Calculated properties

With r²SCAN+U+rVV10, we obtain for CrCs3Br6 (P21/c, no. 14) a hole mass (along b) of 5.5 m_e and a hole mass (at 2° from a) of 8.2 m_e.
Experimentally, Co17Y2 (P63/mmc) has a saturation moment per atom of 1.47 μB (Th2Ni17 type, 4.2 K). With DFT (r2SCAN), we obtain for Th2Ni17-type Co17Y2 a magnetic moment of 1.5 μB/atom.
With DFT (r2SCAN), we obtain for Pd2YBaP2 (P-3m1, no. 164) a field gradient Vzz (P) of -4.25 ×10²¹ V/m² and a field gradient's asymmetry (P) of 0.00.
With DFT (r2SCAN), we obtain for Pd2AgZn (Fm-3m) a density of 10.65 g/cm³, a mean distance to the nearest neighbour of 2.694 Å, a lattice constant a of 6.222 Å and a mean distance from the Zn site to its 8 nearest neighbours of 2.694 Å.
Calculations on Nb3Te4Se2 (C2/m, no. 12) with r²SCAN+rVV10, harmonic yield a lowest optical phonon at Γ (negative if imaginary) by r2SCAN of 65 cm⁻¹, a highest phonon at Γ without the LO shift by r2SCAN of 280 cm⁻¹, a lowest phonon among the waves that double the cell (negative if imaginary) by r2SCAN of 26 cm⁻¹, a most imaginary phonon (negative, or 0 if there is none) by r2SCAN of 0 cm⁻¹, a top of the phonon spectrum by r2SCAN of 289 cm⁻¹ and a mean phonon frequency by r2SCAN of 149 cm⁻¹.
Calculations on OsMo2Te4 (P-1, no. 2) with DFT (r2SCAN) yield a calculated band gap of 0.5 eV.
With DFT (r2SCAN), we obtain for Cd2Sn2P3Sb (C2) (+3% biaxial strain in the (010) plane) a lattice constant a of 13.73 Å, a lattice constant b of 5.852 Å, a lattice constant c of 6.305 Å, a density of 4.965 g/cm³, a mean distance to the nearest neighbour of 2.603 Å and a shortest distance from Cd to its first shell of neighbours of 2.599 Å.
With r²SCAN+rVV10 with HSE06 band edges, we obtain for 1L-Mo0.5W0.5Te2/1L-WS2 (remark: this method failed a lab check: barrier for holes) a hole barrier from the lower sheet into the upper of -0.910 eV.
Calculations on a film of InGa3N4(010) [wurtzite (11-20)] on MgGeAs2(100) with r²SCAN+rVV10 with HSE06 band edges yield a valence offset (film less substrate) of -1.00 eV and a conduction offset (film less substrate) of -0.33 eV.
Calculations on CuPd3Ca2As4 (P-4m2, no. 115) with DFT (r2SCAN) yield a states at the Fermi level of 0.31 per eV per atom.
Calculations on CuBa2Si2O7 (P-421m, no. 113) with hybrid DFT (HSE06) yield an electronic permittivity of 2.93, a refractive index of 1.71, a birefringence of 0.042, a reflectance below the gap of 0.069 and an electronic polarisability of 17.1 Å³ per formula unit.
With DFT (r2SCAN), we obtain for PtRhRuNi (I-4m2, no. 119) a calculated band gap of 0.0 eV.
Calculations on BaTeF (C2/m, no. 12) with r²SCAN+rVV10 yield a field gradient Vzz (F) of -0.92 ×10²¹ V/m² and a field gradient's asymmetry (F) of 0.19.
With DFT (PBEsol), we obtain for Sr3WO6 (tristrontium tungstate) (Fm-3m, no. 225) (pressure: 3 GPa) an electron effective mass of 0.74 m_e.
With hybrid DFT (HSE06), we obtain for Hf replacing Si at the interface between Si(001) and SiO2, graded interface structure (2D concentration of 1.69×10¹⁴ atoms per cm²) (remark: a nearly equal site gives another shift; energies inside the oxide are probably several eV too high; an idealized interface; this method failed its lab check) an energy relative to the main interface site (in place of Si, in the interior of Si) of 3.74 eV, an energy relative to the main interface site (in place of Si, in the interface) of 0.00 eV and an energy relative to the main interface site (in place of Si, in the interior of SiO2) of 0.27 eV.
With DFT (r2SCAN), we obtain for In5Rh2La4 (P2/m, no. 10) an absorption of a small sphere in water (400 to 700 nm) of 19 μm²/μm³ and an absorption of a small sphere in water (700 to 1350 nm) of 5.3 μm²/μm³.
With hybrid DFT (HSE06), we obtain for electrons in LiErS2 (R-3m) a Seebeck coefficient at 600 K (doping 1e+18 per cm³) of -599 μV/K, a Seebeck coefficient at 600 K (doping 1e+19 per cm³) of -402 μV/K, a Seebeck coefficient at 600 K (doping 1e+20 per cm³) of -211 μV/K and a Seebeck coefficient at 600 K (doping 1e+21 per cm³) of -69 μV/K.
Calculations on V2CsSb2 (C2/m, no. 12) with r²SCAN+rVV10 yield a density of 5.70 g/cm³, an energy above competing phases of 91 meV/atom, a cohesive energy of 3.58 eV/atom and a states at Fermi level of 0.31 per eV per atom.
With DFT (r2SCAN), we obtain for Sc3Hf2N4 (C2/m) a field gradient Vzz (Hf) of -18.2 ×10²¹ V/m², a field gradient's asymmetry (Hf) of 0.02, a quadrupole coupling size (Hf) of 1480 MHz and a highest NQR line (Hf) of 317 MHz.
With r²SCAN with HSE06's shift, we obtain for amorphous B56N44 (mass density 3.434 g cm⁻³) (remark: a learned potential made the glass; this method failed a lab check: refractive index) a refractive index at 633 nm of 2.459.
Calculations on Zr3TiO8 (P1) with r²SCANh yield a volume of 11 Å³/atom.
Calculations on CuTlF3 (Pm-3m, no. 221) with DFT (PBEsol) (remark: doubtful) yield a formation energy of -1.6 eV/atom.
With HSE06 + SOC, we obtain for mobile holes (h⁺) in Rb2CrO4 (dirubidium chromate) (Pnma, no. 62) (remark: The holes are so heavy that they may hop rather than move in bands, which the calculation assumes) a Seebeck coefficient at 300 K (doping 1e+18 per cm³) of 779 μV/K, a Seebeck coefficient at 300 K (doping 1e+19 per cm³) of 581 μV/K, a Seebeck coefficient at 300 K (doping 1e+20 per cm³) of 384 μV/K and a Seebeck coefficient at 300 K (doping 1e+21 per cm³) of 196 μV/K.
With DFT (r2SCAN), we obtain for SrAc2H4S2 (I4/mmm) (remark: without LO-TO splitting) a highest zone-center phonon of 1039 cm-1.
With r²SCAN+rVV10, we obtain for Y2Se3 (yttrium sesquiselenide) (Fddd, no. 70) (T = 600 K) a frequency below which heat is carried (50%) of 38 cm-1 and a frequency below which heat is carried (90%) of 99 cm-1.
Calculations on PdScSi (Pnma, no. 62) with DFT (r2SCAN) yield a mean Bader basin volume (Sc) of 10.9 Å³, a mean Bader basin volume (Pd) of 20.8 Å³ and a mean Bader basin volume (Si) of 17.8 Å³.
Calculations on NbB4 (P63/mmc) with SCAN yield a density of states within about 0.2 eV of the Fermi level of 0.262 states/eV per atom.
Calculations on electrons in CuSnSeF (P4/nmm) with r²SCAN + SOC (remark: The undoped crystal's own electrons and holes change the coefficient by 10 μV/K or more up to 10¹⁸ per cm³ at 600 K and up to 10¹⁹ at 900 K, and the second set's often at heavier doping and lower temperature too. Those values hang on the gap, and on giving electrons and holes the same relaxation time. r2SCAN usually makes a gap too narrow. HSE06 gives these bands a gap of 1.23 eV) yield a Seebeck coefficient at 900 K (doping 1e+18 per cm³) of -258 μV/K, a Seebeck coefficient at 900 K (doping 1e+19 per cm³) of -436 μV/K, a Seebeck coefficient at 900 K (doping 1e+20 per cm³) of -284 μV/K and a Seebeck coefficient at 900 K (doping 1e+21 per cm³) of -125 μV/K.
With r²SCAN+rVV10, we obtain for K2BrCl (R-3m, no. 166) a formation energy of -2.1 eV/atom.
Calculations on R-3c AlF3(01-12) on Cmc21 Ge2ON2(010) with r²SCAN+rVV10 yield a work of separation of 1.46 J/m², a shortest distance across of 1.79 Å and an interface dipole of 2.08 eV.
When Zr3N4 (phase not stated) is measured, the density is 5.9 g/cm³. Calculations on Zr3N4 (trizirconium tetranitride) (Pnma, no. 62) with r²SCAN+rVV10 yield a density of 6.34 g/cm³, an energy above competing phases of -37 meV/atom and a cohesive energy of 7.18 eV/atom.
Calculations on GaTi10Sb6 (P-31m, no. 162) with DFT (r2SCAN) yield an interband ε2 (3 eV) of 11 and an interband ε2 (5 eV) of 12.